Calculated properties

1. CuAl in Pm-3m, biaxial ε∥ = +1.6%, (001) plane: BEEF-vdW mean density of states in a window of roughly ±0.2 eV centred on EF 0.318 states/eV per atom, mean carrier speed at the Fermi energy 9.251 10⁵ m/s, mean in-plane normal stress in the tension-positive convention -2.554 GPa
2. V5CrSi2 in P-4m2, (001) surface, ending in half a plane of V over V2Si: DFT-r2SCAN surface energy 2.63 J m-2
3. L21 Co2HfGa: DFT-r2SCAN avg. Bader charge (Co) -0.69 e, avg. Bader charge (Hf) 1.46 e, avg. Bader charge (Ga) -0.08 e
4. CoSc2O4 in Fd-3m: r2SCAN+U avg. Bader charge (Co) 1.39 e, avg. Bader charge (Sc) 2.07 e, avg. Bader charge (O) -1.38 e